Calculations on Cs3TiF8 in Cmcm with r²SCAN yield a magnetization of 0.045 T. Calculations on Er2Pd2In in P4/mbm with r²SCAN (remark: metallic, and in good metals electrons carry most of the heat) yield a B/G of 2.52, a longitudinal acoustic velocity of 3.79 km/s, a transverse sound velocity of 1.93 km/s, an average acoustic velocity of 2.17 km/s, a Debye temperature θD of 233 K and a κ_min of 0.56 W/mK. With r²SCAN, we obtain for the lithium iridium sulfide LiIrS₂ in P3̄m1 a harmonic average of the effective mass of holes over crystal directions of 0.774 mₑ. Calculations on Yb2MnS4 in Fd-3m with r²SCAN yield an unscreened plasma energy of the conduction electrons of 0.91 eV, a lowest volume plasmon energy Ep of 17.70 eV, an absorptance averaged over the solar spectrum in the opaque limit of 80 %, a light transmittance τv of a 10 nm layer of 89 % and an absorptive part ε2 of the interband dielectric function averaged from 800 to 2500 nm of 7.0. With SevenNet-0 (machine-learned potential), we obtain for ZnAg3 in Pmmm a frequency of the lowest Γ-point optical mode (negative values denote imaginary frequencies) of 52.82 cm-1. With r2SCAN+rVV10, we obtain for the manganese iron aluminum sulfide Mn₂Fe₃AlS₈ in R3̄m a V/N of 18.1 Å^3/atom. Calculations on tetragonal titanium dodecaberyllide with r²SCAN yield an E_f of -0.16 eV per atom. Calculations on AgPoBr₄ in Cccm with r2SCAN+rVV10 yield an electronic DOS at the Fermi energy of 0.16 per eV per atom. Calculations on intermetallic IrCu₂Al in F4̄3m with GGA-PBEsol yield a frequency of the lowest Γ-point optical mode (negative values denote imaginary frequencies) of 145.0 cm-1. With r2SCAN+rVV10, we obtain for melt-quenched amorphous Hf-Sc-Si-O-N (cation ratio Hf:Sc:Si = 82:12:6, N/(N+O) = 0.3) (remark: a learned potential made the glass) a mass density of 8.823 g/cm^3, an elastic modulus (E) of 141.821 GPa, a mean cation coordination number of 5.884, a mean bond length ⟨d⟩ of 2.106 Å and a formation energy of -3.040 eV per atom. With r²SCAN, we obtain for Sc₆GeS₅(010) in C2/m (Sc₂S₂ termination above Sc₂GeS) a half the trace of the surface stress tensor (tensile positive) of 1.0 N/m. With r²SCAN, we obtain for PbGd₂Si₂S₈ in Cc an E_f of -1.40 eV per atom. Calculations on the platinum thallium arsenide Pt₃TlAs in P4mm with r²SCAN yield a V/N of 18.9 Å^3/atom. Calculations on the copper mercury tin selenide Cu₂HgSnSe₄ in Pmn2₁ with r2SCAN+rVV10 yield an incompressibility of 63 GPa. With r2SCAN+U, we obtain for V₂SiO₄ in Fd3̄m (for T = 600 K) a frequency ω at which the normalized cumulative κL reaches 50% of 111 cm-1 and a frequency ω at which the normalized cumulative κL reaches 90% of 241 cm-1. With r2SCAN with spin–orbit coupling, we obtain for electrons in Zn4B6O12Te in I-43m a Seebeck coefficient α for a doping density of 1e+18/cm³ at 600 K of -478 μV/K, a Seebeck coefficient α for a doping density of 1e+19/cm³ at 600 K of -283 μV/K and a Seebeck coefficient α for a doping density of 1e+20/cm³ at 600 K of -114 μV/K. With r²SCAN, we obtain for the sodium europium copper fluoride NaEuCu₂F₈ in I422 an E_f of -2.77 eV per atom. Calculations on the calcium indium antimonide CaIn₄Sb₂ in C2/m with vdW-DF3-opt2 yield a V/N of 27.2 Å^3/atom. Calculations on the yttrium gold selenide YAuSe₂ in Pmn2₁ with r2SCAN+rVV10 yield a √⟨u_a²⟩ of Se at 298 K of 0.117 Å, an RMS atomic displacement (Se, b axis, 298 K) of 0.111 Å and an rms vibrational amplitude of selenium in the c direction at 298 K of 0.116 Å. Calculations on BaSrMnO4 in I4mm with r2SCAN+U yield a barium phonon band centre of 127 cm-1, a strontium phonon band centre of 141 cm-1, a manganese phonon band centre of 301 cm-1 and an oxygen phonon band centre of 371 cm-1. Calculations on intermetallic PtAuBi₄ in P2₁/c with r2SCAN+rVV10 yield a Bader partial charge averaged over Pt sites of -0.86 e, a Bader partial charge averaged over Au sites of -0.69 e and a Bader partial charge averaged over Bi sites of 0.39 e. Calculations on Sc₂FeIr₂CoAl₂ in P4̄m2 with HSE06 yield a calculated Eg of 0.00 eV. Calculations on Pnma Sb2Se3(100) on I-4 ZnGa2Te4(100) with r2SCAN+rVV10 yield a work of separation of 0.22 J/m^2, a minimum interfacial distance of 3.34 Å and an interfacial dipole energy of 0.25 eV. Calculations on intermetallic Ba₆Rh₂Pt in P3̄1m with r²SCAN yield an EFG tensor eigenvalue Vzz for Ba of -7.04 ×10²¹ V/m², a η of the EFG at Ba of 0.87, a modulus of the barium nuclear quadrupole coupling e²Qq/h of 40.2 MHz, a Ba NQR frequency ν_NQR (highest line) of 22.5 MHz, an EFG tensor eigenvalue Vzz for Rh of -1.73 ×10²¹ V/m² and a η of the EFG at Rh of 0.00.